| compound | symmetry | theory | total magnetic moment per atom [Bohr magnetons per atom] |
|---|---|---|---|
| NaRu2P2 | No. 139 | r2SCAN+rVV10 | 0.00 |